Computed values

| Crystal | Symmetry | Functional | DOS(EF) [per eV per atom] |
|---|---|---|---|
| NbS8Ti3 | R-3m | r2SCAN+rVV10 | 0.38 |
| Pt3RhTi | C2/m | DFT (r2SCAN) | 0.86 |
| Al2CaY2 | P4/mbm | DFT (r2SCAN) | 0.60 |
| Co3IrSc4 | Pmmm | DFT (r2SCAN) | 0.25 |
| Hf2ZrFe3 | P4/mmm | DFT (r2SCAN) | 0.32 |
| Cu2RuZn5 | I4/mmm | DFT (r2SCAN) | 0.31 |
| Cu2Mg2Zn | Immm | DFT (r2SCAN) | 0.34 |
| Cu4LaZn8 | I4/mmm | DFT (r2SCAN) | 0.43 |
| Zr2AlSe | Cmcm | DFT (r2SCAN) | 0.43 |
| AlRuSc | Imma | DFT (r2SCAN) | 0.50 |
| CuLaZn3 | P6_3/mmc | DFT (r2SCAN) | 0.47 |
| GaMg6Sn5 | P2/m | DFT (r2SCAN) | 0.37 |